r²SCAN+rVV10 run on Sc6O (P-31m) finished: volume of the unit cell = 145.0 Å³, number of formula units Z = 1
r²SCAN run on Mn5Ga2Si (Cmcm) finished: volume of the unit cell = 449.6 Å³, number of formula units Z = 4